Calculated properties

compound & space group & system & method & remark & result & expt. \\
\hline
HgMgRb$_2$F$_6$ & #225 & - & vdW-DF-cx & doubtful & hole mass (harmonic mean over directions) 4.088 m_e & - \\
TlNaS & #156 & - & PBEsol & - & hole mass (harmonic mean over directions) 0.765 m_e; shear modulus (Hill average) 7.97 GPa; Young's modulus (Hill average) 20.83 GPa; elastic constant C11 33.74 GPa; elastic constant C12 12.23 GPa & - \\
Y2Si2S7 & C2/m & - & PBEsol & - & hole mass (harmonic mean over directions) 0.783 m_e; shear modulus (Hill average) 21.81 GPa; Young's modulus (Hill average) 57.22 GPa; Poisson's ratio (Hill average) 0.312; longitudinal speed of sound in a polycrystal 5.229 km/s & - \\
AgBS$_2$ & #122 & - & TASK & doubtful & hole mass (harmonic mean over directions) 0.842 m_e & - \\
CdAuKSe$_2$ & #13 & - & AM05 & - & hole mass (harmonic mean over directions) 0.790 m_e & - \\
Sr$_3$BAsO$_3$ & #194 & - & LMBJ & doubtful & hole mass (harmonic mean over directions) 1.240 m_e & - \\
ST12 Ge & - & under biaxial strain of -0.5% in the (001) plane & GFN1-xTB (tight binding) & - & hole mass (harmonic mean over directions) 0.202 m_e; energy relative to the unstrained cell 0.498 meV/atom; mean in-plane stress, positive in tension -0.723 GPa & unstrained Ge (diamond, Fd-3m): hole mass 0.37 m_e (300 K) \\
HfPbO$_3$ & #38 & - & LAK & - & hole mass (harmonic mean over directions) 0.612 m_e & - \\
LiCuHgSiS4 & I-4 & - & HISS & doubtful & hole mass (harmonic mean over directions) 2.099 m_e & - \\
CaBaH$_2$O$_2$At$_2$ & #8 & - & r2SCAN+D3(BJ) & - & hole mass (harmonic mean over directions) 0.915 m_e; highest zone-centre vibration of the computed cell 3764 cm⁻¹; energy of mixing from CaHOAt and BaHOAt in the C2/m structure 15.24 meV/atom & - \\
Be$_2$Cd$_3$STe$_4$ & #8 & [010], [100] shear strain component = +3% & r²SCAN & doubtful & hole mass (harmonic mean over directions) 0.322 m_e & - \\
Li2SrPbSb2 & P-3m1 & - & r2SCAN+D3(BJ) & - & hole mass (harmonic mean over directions) 0.251 m_e; median energy of the optical transitions 2.213 eV & - \\
Hf3ZrS8 & R-3m & +3.6% uniaxial strain along [1-100], other dimensions held & r2SCAN+D3(BJ) & - & hole mass (harmonic mean over directions) 0.838 m_e; uniaxial stress, positive in tension 4.953 GPa & - \\
C$_2$H$_{10}$BN & #14 & P = 1.5 GPa & rVV10 & doubtful & hole mass (harmonic mean over directions) 2.442 m_e & - \\
ZnMgAsI & #166 & - & rVV10 & - & hole mass (harmonic mean over directions) 0.207 m_e; shear modulus (Hill average) 15.21 GPa; Young's modulus (Hill average) 39.48 GPa; elastic constant C11 76.95 GPa; elastic constant C12 30.30 GPa & - \\
C$_2$H$_6$Zn & #14 & P = 2 GPa & rVV10 & doubtful: it relaxed to a cell whose proportions differ from the given one's by over 8% & hole mass (harmonic mean over directions) 1.754 m_e & - \\
Hg$_2$CdMg$_3$S$_6$ & #12 & - & PBEsol & doubtful & hole mass (harmonic mean over directions) 0.997 m_e & - \\
AlGaP$_2$ & #156 & under biaxial strain of -1% in the (0001) plane & GLLB-SC & - & hole mass (harmonic mean over directions) 0.368 m_e & - \\
B$_2$AsP & #115 & 3/3 SL & LDA & - & hole mass (harmonic mean over directions) 0.265 m_e; median energy of the optical transitions 5.824 eV & - \\
Be$_4$Li$_2$NaKP$_4$ & #12 & - & vdW-DF-cx & - & hole mass (harmonic mean over directions) 0.445 m_e & - \\
AgKO$_2$ & #47 & under biaxial strain of -2% in the (001) plane & r²SCAN & - & hole mass (harmonic mean over directions) 1.698 m_e; energy relative to the unstrained cell 5.949 meV/atom; mean in-plane stress, positive in tension -2.879 GPa & - \\
YLaCs$_2$O$_4$ & #10 & - & revTPSS & - & hole mass (harmonic mean over directions) 1.065 m_e; median energy of the optical transitions 8.570 eV & - \\
Be$_5$CdS$_4$Te$_2$ & #156 & - & TASK & - & hole mass (harmonic mean over directions) 0.361 m_e & - \\
Ba$_2$SeH$_2$ & #164 & - & LDA & - & hole mass (harmonic mean over directions) 0.571 m_e & - \\